Crystal & Symmetry & System & Theory & Remark & Result \\
\hline
Rb$_{3}$NdTm$_{2}$Te$_{6}$ & C2/m & - & r2SCAN+rVV10 & - & effective mass of electrons 0.49 m_e \\
ordered Hf$_{0.5}$Ti$_{0.5}$N & R$\bar{3}$m & - & anisotropic Eliashberg theory in r2SCAN & - & r2SCAN superconducting critical temperature from the anisotropic Eliashberg equations 11.4 K \\
chalcopyrite ZnSiP2 & I-42d & Zn vacancy & r2SCAN with HSE06 band edges & - & (1−/2−) level relative to the valence band maximum 0.77 eV; (1−/2−) level's depth below the conduction band minimum 1.21 eV \\
ordered Mg$_{0.5}$Zn$_{0.5}$S & R3m & - & r2SCAN + SOC & - & spin-orbit split-off energy 0.063 eV; spin splitting of the valence band 0.00 meV; conduction-electron spin splitting 0.00 meV \\
La$_{3}$Te$_{2}$S & P$\bar{3}$m1 & - & r2SCAN+rVV10 & - & plasma frequency ω$_{p}$ 3.67 eV; rms Fermi velocity ⟨v_F²⟩^(1/2) 4.91 ×10⁵ m/s; bulk resistivity × electron mean free path 19.0 ×10⁻¹⁶ Ω m²; minimum plasma frequency 3.51 eV; ħω_p (max) 3.96 eV; best-axis ρλ 16.3 ×10⁻¹⁶ Ω m² \\
K$_{4}$La$_{3}$PaS$_{8}$ & R$\bar{3}$m & - & r2SCAN+rVV10 & - & heat of formation -2.1 eV atom⁻¹ \\
Ba2ZnS3 & Pnma & holes & r2SCAN + SOC & - & Seebeck coefficient α for a doping density of 1e+18/cm³ at 600 K 657 μV K⁻¹; Seebeck coefficient α for a doping density of 1e+19/cm³ at 600 K 459 μV K⁻¹; Seebeck coefficient α for a doping density of 1e+20/cm³ at 600 K 267 μV K⁻¹; Seebeck coefficient α for a doping density of 1e+21/cm³ at 600 K 99 μV K⁻¹ \\
Rb2LiAlBi2 & Ibam & - & r2SCAN + SOC & The undoped crystal's own electrons and holes change the coefficient by 10 μV/K or more up to 10¹⁸ per cm³ at 600 K and up to 10¹⁹ at 900 K, and the second set's often at heavier doping and lower temperature too. Those values hang on the gap, and on giving electrons and holes the same relaxation time. r2SCAN usually makes a gap too narrow. HSE06 gives these bands a gap of 0.55 eV & Seebeck coefficient along c at zero doping and T = 300 K -383 μV K⁻¹; Seebeck coefficient along c at zero doping and T = 900 K -35 μV K⁻¹ \\
Sn$_{4}$Bi & P2$_{1}$/c & - & r2SCAN+rVV10 & - & spectral extent of optical hyperbolicity 0.00 eV; mean interband ε″ (800–2500 nm) 100 \\
ordered Cd$_{0.25}$Zn$_{0.75}$O & Pmn2$_{1}$ & p-type carriers & HSE06 + SOC & - & Seebeck coefficient α for a doping density of 1e+18/cm³ at 600 K 732 μV K⁻¹; Seebeck coefficient α for a doping density of 1e+19/cm³ at 600 K 534 μV K⁻¹; Seebeck coefficient α for a doping density of 1e+20/cm³ at 600 K 339 μV K⁻¹; Seebeck coefficient α for a doping density of 1e+21/cm³ at 600 K 164 μV K⁻¹ \\
Cu2ZnHfSe4 & I-4 & - & mBEEF & - & heat of formation -0.7 eV atom⁻¹ \\
HfTa$_{4}$Ru & P4mm & - & r2SCAN & - & theoretical density 15.70 g cm⁻³; signed distance to the hull of all other phases (positive above) 70 meV per atom; E$_{coh}$ 7.64 eV atom⁻¹; DOS at the Fermi level 0.82 per eV per atom \\
Tm$_{4}$ZrN$_{5}$ & C2/m & (201) slab & r2SCAN & - & specific surface energy 1.8 J m-2 \\
SO$_{3}$ (sulfuric anhydride) & P$\bar{4}$2$_{1}$c & - & HSE06+BSE & - & lowest direct exciton binding energy 2.364 eV; lowest bright exciton energy 6.175 eV; refractive index n at 589 nm with electron-hole interaction 1.687 \\
I4$_{1}$/a zirconium germanate (103) grown on P6$_{3}$/mmc boron nitride (0001) & - & - & r2SCAN+rVV10 & - & work per unit area to separate the interface into two free surfaces 0.420 J m-2; minimum interfacial distance 1.59 Å; interface dipole -0.449 eV \\
Zr$_{2}$Ga$_{2}$Al & C2/m & - & r2SCAN & - & lightness (L*) 76; a* 1; colour coordinate b* 2; C* 2 \\
Ag3HgVO4 & P1 & start: r²SCAN, carriers: holes & G0W0@r2SCAN, with spin-orbit coupling where it matters, averaged at 300 K, over all directions & - & average hole effective mass (G0W0) 0.85 m_e \\
chalcopyrite BeSiAs$_{2}$ & I$\bar{4}$2d & p-type carriers & HSE06 + SOC & - & Seebeck coefficient α for a doping density of 1e+18/cm³ at 300 K 444 μV K⁻¹; Seebeck coefficient α for a doping density of 1e+19/cm³ at 300 K 253 μV K⁻¹; Seebeck coefficient α for a doping density of 1e+20/cm³ at 300 K 106 μV K⁻¹; Seebeck coefficient α for a doping density of 1e+21/cm³ at 300 K 37 μV K⁻¹ \\
Eu$_{7}$H$_{12}$Br$_{2}$ & P$\bar{6}$ & - & r2SCAN & - & occupation n_5d per Eu atom 1.3; barycentre of the filled part of the Eu 5d band referenced to the valence band edge E$_{v}$ -4.22 eV; occupation n_4f per Eu atom 6.9; barycentre of the filled part of the Eu 4f band referenced to the valence band edge E$_{v}$ -0.19 eV; occupation n_1s per H atom 1.2; barycentre of the filled part of the H 1s band referenced to the valence band edge E$_{v}$ -4.12 eV \\
Ag4F3 & Amm2 & - & r2SCAN & - & Re ε$_{r}$ at 633 nm wavelength 1.7; ε$_{2}$ at 633 nm 3.7 \\
Rh$_{2}$PtCuAl$_{8}$ & C222 & - & r2SCAN & doubtful: the cell's symmetry or starting geometry may have kept it from a lower structure & unit-cell parameter a 5.300 Å; b-axis length 8.387 Å; c-axis length 8.363 Å \\
Er3CuSnS7 & P63 & Mg on Er's site, in the growth that favours it most & r2SCAN with HSE06 band edges & further charges may be stable & energy of defect formation with the Fermi level at the gap centre 0.92 eV \\
2D heterostructure lead iodide/BiClTe & - & - & r2SCAN+rVV10 & - & interface binding energy 9.33 meV Å⁻²; van der Waals gap 3.769 Å; interface dipole -0.038 eV \\
IrHCl6 & C2/m & - & HSE06 & - & maximum absolute local magnetic moment on Ir (atomic-sphere integration) 0.92 μB; maximum absolute local magnetic moment on Cl (atomic-sphere integration) 0.13 μB \\